With r2SCAN, we obtain for Sr2Pt4GeAs3 in P-4m2, tetragonal a permittivity at 633 nm (ε1) of -4.4 and a permittivity at 633 nm (ε2) of 13.